Simulation summary

Compound & Space group & Method & Remark & Result \\
\hline
tetragonal indium aluminum phosphide (InAl2P3) & I-4m2 & MS-B86bl & - & unit cell volume (Z = 2) 269.7 Å³; volume per atom 22.48 Å³ \\
rhombohedral HfSi3CGe3 & R3m & PET-OMat-S (machine-learned potential) & - & unit cell volume (hexagonal axes) 481.4 Å³; number of formula units Z 3; volume per atom 20.06 Å³ \\
tetragonal Hf-Ta-Ni compound Hf2TaNi & P4/mmm & DFT (r2SCAN) & - & unit cell volume (Z = 1) 71.64 Å³ \\
Ge2ZrTiO6 & P4mm & DFT (LDA) & - & unit cell volume 124.5 Å³; number of formula units Z 1 \\
zinc-blende HgSe & F-43m & revPBE+D3(BJ) & - & unit cell volume 233.2 Å³; number of formula units Z 4 \\
triclinic Ga3ReN20O56 & P1 & r²SCAN+rVV10 & - & unit cell volume 984.0 Å³; number of formula units Z 1; volume per atom 12.30 Å³ \\
tetragonal Pb4CaSe4S & I4/m & PET-OMat-S (machine-learned potential) & - & unit cell volume (20 atoms) 576.5 Å³ \\
rhombohedral Mg-In compound Mg5In & R32 & DFT (r2SCAN) & - & unit cell volume (hexagonal axes) 402.4 Å³; number of formula units Z 3 \\
MoTaS4 & P-6m2 & rev-vdW-DF2 & - & unit cell volume 111.6 Å³; number of atoms in the cell 6; volume per atom 18.60 Å³ \\
rhombohedral Co-Cu-Ga compound Co3CuGa4 & R3 & r²SCAN+rVV10 & - & unit cell volume (hexagonal axes) 296.4 Å³; number of formula units Z 3 \\
Li2Ti2CoRhSn2 & P-4m2 & DFT (r2SCAN) & - & unit cell volume 117.3 Å³; number of atoms in the cell 8; volume per atom 14.66 Å³ \\
MgInZr8Au2 & I4/mmm & DFT-PBEsol & - & unit cell volume 508.6 Å³; number of formula units Z 2; volume per atom 21.19 Å³ \\
monoclinic VSeS & Pm & rev-vdW-DF2 & - & unit cell volume (Z = 4) 217.6 Å³; volume per atom 18.14 Å³ \\
TlS & Immm & r²SCAN+rVV10 & - & unit cell volume (8 atoms) 242.4 Å³ \\
hexagonal Ta-W-Co compound TaWCo6 & P-6m2 & DFT (LDA) & - & unit cell volume (Z = 1) 88.51 Å³ \\
tetragonal lead aluminum fluoride (PbAlF5) & P4/nmm & r²SCAN+rVV10 & - & unit cell volume 161.8 Å³; number of atoms in the cell 14 \\
K4CuAuBi2 & C2/m & r²SCAN+rVV10 & - & unit cell volume (Z = 2) 536.6 Å³ \\
monoclinic BaAs2P & C2/m & r²SCAN+rVV10 & - & unit cell volume (Z = 4) 426.7 Å³ \\
cubic Al3BP4 & P-43m & DFT (LDA) & - & unit cell volume 141.1 Å³; number of formula units Z 1 \\
Ta4CBr & P4mm & MACE-MPA-0 (machine-learned potential) & - & unit cell volume (Z = 1) 102.0 Å³ \\
triclinic strontium bismuth vanadium oxide (SrBiVO5) & P-1 & DFT (r2SCAN) & - & unit cell volume (Z = 2) 253.8 Å³ \\
cubic BaTiO3 & Pm-3m & WC & - & unit cell volume (5 atoms) 63.16 Å³; volume per atom 12.63 Å³ \\
MoSiC2 & P63mc & PW91 & - & unit cell volume 94.16 Å³; number of atoms in the cell 8; volume per atom 11.77 Å³ \\
tetragonal palladium nickel silicide (PdNi2Si6) & I4/mmm & MACE-MPA-0 (machine-learned potential) & - & unit cell volume (18 atoms) 260.1 Å³; volume per atom 14.45 Å³ \\
cubic zirconium chloride (ZrCl2) & Fm-3m & DFT-PBEsol & - & unit cell volume 240.1 Å³; number of formula units Z 4 \\
rhombohedral Fe3TeO6 & R3 & DFT-PBEsol & - & unit cell volume (hexagonal axes) 325.3 Å³; number of atoms in the cell 30; volume per atom 10.84 Å³ \\
Ni6CSi2 & P-62m & DFT-PBEsol & - & unit cell volume 88.95 Å³; number of atoms in the cell 9 \\
trigonal C2As2Te & P-3m1 & PBE+D3(BJ) & - & unit cell volume (5 atoms) 79.66 Å³ \\
tetragonal Ti-Ag-Au compound Ti4Ag3Au5 & I4mm & MACE-MPA-0 (machine-learned potential) & doubtful: it relaxed to a cell whose proportions differ from the given one's by over 8% & unit cell volume 421.4 Å³; number of formula units Z 2 \\
monoclinic gallium selenide (GaSe) & C2/m & optB86b-vdW & - & unit cell volume 197.4 Å³; number of formula units Z 4 \\
rhombohedral Li-Ag-In-Sn compound Li4AgInSn2 & R-3m & PET-MAD-S 1.6 (machine-learned potential) & - & unit cell volume (hexagonal axes) 435.9 Å³; number of atoms in the cell 24; volume per atom 18.16 Å³ \\
chalcopyrite BeGeAs2 & - & PBEsol+D3(BJ) & - & unit cell volume 305.9 Å³; number of formula units Z 4 \\